[PET-MAD-S 1.6 (machine-learned potential)] CaCuAl (No. 189): cell volume = 179.3 Å³, number of atoms in the cell = 9
[GGA-PBEsol] LaSb5O12 (No. 166): volume of the unit cell (hexagonal axes, 54 atoms) = 761.6 Å³
[HSE] GaInPAs (No. 17): conventional cell volume = 193.6 Å³, number of formula units Z = 2
[HSE] ZrTaRu2 (P4/mmm): cell volume V = 65.47 Å³, number of atoms in the cell = 4
[PET-OMAD-S (machine-learned potential)] CdGa4P4S (R3m): unit cell volume (hexagonal axes, Z = 3) = 627.0 Å³, volume per atom = 20.90 Å³
[PET-OMat-S (machine-learned potential)] NbW2MoC4 (Cmm2): volume of the unit cell (Z = 2) = 172.9 Å³
[r²SCAN] indium vanadate (InVO4) (No. 2): conventional cell volume (Z = 2) = 136.1 Å³
[HSE] RbSc3O5 (No. 187): unit-cell volume = 121.0 Å³, number of formula units Z = 1
[r²SCAN] CaPdF6 (No. 148): unit cell volume (hexagonal axes, 24 atoms) = 340.1 Å³
[r²SCAN] C14 HfFe2 (P63/mmc): unit cell volume (Z = 4) = 174.4 Å³
[r²SCAN+rVV10] ZnAlAsS (No. 31): unit cell volume (Z = 2) = 167.7 Å³
[GGA-PBEsol] MgZn5O6 (No. 156): cell volume V (12 atoms) = 141.7 Å³
[r²SCAN] SrCa3Zn (P21/m): cell volume = 395.6 Å³, number of atoms in the cell = 10
[DFT-LDA] Mg2TiGa (P4/mmm): cell volume V = 68.83 Å³, number of atoms in the cell = 4
[r²SCAN] SrInO3 (No. 221): unit cell volume = 71.11 Å³, number of atoms in the cell = 5, volume per atom = 14.22 Å³
[SevenNet-0 (machine-learned potential)] Pt3ZnS6 (Cmmm): conventional cell volume = 374.6 Å³, number of formula units Z = 2